Calculated properties

[DFT (r2SCAN)] Ti2PdC (space group P6_3/mmc, no. 194): states at the Fermi level = 0.84 per eV per atom
[DFT (r2SCAN)] Sc3Au2Ga4 (space group C2/m, no. 12): absorption of a small sphere in water (400 to 700 nm) = 14 μm²/μm³, absorption of a small sphere in water (700 to 1350 nm) = 4.4 μm²/μm³
[EAM (force field)] Ag3Pd (space group Pm-3m, no. 221), fixed Ag3Cu cell: lowest optical phonon at the zone centre (negative if imaginary) = 123.0 cm⁻¹
[r2SCAN+rVV10] glassy Ta23.5Hf3.8Si2.1O70.6 (remark: a learned potential made the glass): Cahill-Pohl minimum thermal conductivity at 300 K = 0.76 W/(m K), Cahill-Pohl minimum thermal conductivity at high temperature = 0.81 W/(m K), longitudinal speed of sound = 4.00 km/s, transverse speed of sound = 2.17 km/s
[DFT (r2SCAN)] CsRbZrF6 (space group P-31c, no. 163): energy above hull = 43 meV/atom, cohesive energy = 5.02 eV/atom, density = 3.37 g/cm³
[DFT (r2SCAN)] Sc3NS2 (space group P-3m1, no. 164): shear modulus = 86.8 GPa, Young's modulus = 213 GPa, Poisson ratio = 0.23, density = 3.83 g/cm³, hydrostatic bulk modulus = 130 GPa, universal anisotropy index = 0.25
[DFT (r2SCAN)] FeB-type zirconium monogermanide: highest phonon frequency = 256 cm-1, mean phonon frequency = 178 cm-1, Debye temperature of the mean phonon frequency = 341 K, widest phonon gap = 0 cm-1, zero point energy = 33.0 meV/atom, isochoric specific heat at 298 K = 0.285 J/(g K)
[DFT (r2SCAN)] CrB-type titanium monoboride: density of states within about 0.2 eV of the Fermi level = 0.474 states/eV per atom, mean Fermi velocity = 4.186 10⁵ m/s, Drude plasma energy (mean over directions) = 4.731 eV, resistivity times mean free path, ρλ (mean over directions) = 9.890 10⁻¹⁶ Ω m²
[DFT (r2SCAN)] KAgF3 (space group Pnma), (100) surface, 12.3 Å film: work function = 6.31 eV
[r2SCAN + spin-orbit coupling] rock-salt KCl (space group Fm-3m): valence split off energy = 0.12 eV, valence spin splitting = 0.00 meV, valence spin splitting coefficient α = 0.00 eV Å, conduction spin splitting = 0.00 meV, conduction spin splitting coefficient α = 0.00 eV Å
[DFT (PBEsol)] gadolinium metaborate (space group R3, no. 146): energy to lift an f electron into the empty bands, in the Hubbard-I limit = 10.60 eV
[DFT (r2SCAN)] K2Zn3RhF12 (space group C2/m): states at the Fermi level per eV per atom of its element (Zn 3d) = 0.12, states at the Fermi level per eV per atom of its element (Rh 4d) = 2.09, states at the Fermi level per eV per atom of its element (F 2p) = 0.12
[AFQMC on cohesion (against r2SCAN)] NaZnP (space group P4/nmm): correction by AFQMC to the cohesive energy = -0.03 eV per atom
[DFT (r2SCAN)] CaPd2Al3 (space group P6/mmm, no. 191): field gradient Vzz (Ca) = 2.56 ×10²¹ V/m², field gradient's asymmetry (Ca) = 0.00, quadrupole coupling size (Ca) = 2.52 MHz, highest NQR line (Ca) = 0.540 MHz, field gradient Vzz (Al) = -2.27 ×10²¹ V/m², field gradient's asymmetry (Al) = 0.98
[r2SCAN + spin-orbit coupling] Sr2TeO5 (space group Cmcm, no. 63): valence spin splitting = 0.00 meV, valence spin splitting coefficient α = 0.00 eV Å, conduction spin splitting = 0.00 meV, conduction spin splitting coefficient α = 0.00 eV Å
[r2SCAN with HSE06 band edges] Al3BC3 (space group P6_3cm, no. 185), Co replacing Al (Co_Al), growth environment most conducive to this defect, lattice site 6c (0.35, 0, 0.89): formation energy with Fermi level in mid gap = 3.04 eV
[DFT (r2SCAN)] FeRhCu2 (space group I-4m2, no. 119): states at the Fermi level per eV per atom of its element (Fe 3d) = 0.74, states at the Fermi level per eV per atom of its element (Rh 4d) = 0.49, states at the Fermi level per eV per atom of its element (Cu 3d) = 0.12
[DFT (r2SCAN)] MgZrInAl (space group Pmmm, no. 47): field gradient Vzz (Mg) = 1.46 ×10²¹ V/m², field gradient's asymmetry (Mg) = 0.21, quadrupole coupling size (Mg) = 7.00 MHz, highest NQR line (Mg) = 2.08 MHz, field gradient Vzz (Zr) = 1.08 ×10²¹ V/m², field gradient's asymmetry (Zr) = 0.97
[DFT (r2SCAN)] NiCuSn2 (space group Pmma, no. 51): resistivity times mean free path along worst axis = 15.5 ×10⁻¹⁶ Ω m²
[DFT (r2SCAN)] Ti2PtAs2 (space group P6_3/mmc, no. 194): resistivity times mean free path along worst axis = 44.6 ×10⁻¹⁶ Ω m²
[HSE06+BSE] carbon disulphide (space group Cmce, no. 64), under 0.5 GPa pressure: median energy of the optical transitions = 7.018 eV
[r2SCAN+rVV10] Rb2CdBr4 (space group P2_1/m, no. 11): energy above hull = 37 meV/atom, cohesive energy = 2.85 eV/atom, density = 3.91 g/cm³
[r2SCAN+rVV10] Ba2AgP (space group Fm-3m): volume = 30.4 Å³/atom
[PET-OMAD-S (machine-learned potential)] CdZn7S7Se (space group P3m1, no. 156): lowest optical phonon at the zone centre (negative if imaginary) = 27.74 cm⁻¹, mean lattice thermal conductivity at 300 K = 6.383 W/(m K), lattice thermal conductivity across the c axis at 300 K = 7.570 W/(m K), lattice thermal conductivity along the c axis at 300 K = 4.009 W/(m K), mean lattice thermal conductivity at 300 K with a single isotope of each element = 6.704 W/(m K)